MoO6TeZn in P2_12_12, no. 18 was studied in r2SCAN+rVV10, where its elastic stiffness constant C11 equals 177 GPa, its elastic stiffness constant C12 equals 83.4 GPa, its elastic stiffness constant C13 equals 36.2 GPa, its elastic stiffness constant C22 equals 156 GPa, its elastic stiffness constant C23 equals 20.0 GPa and its elastic stiffness constant C33 equals 87.5 GPa.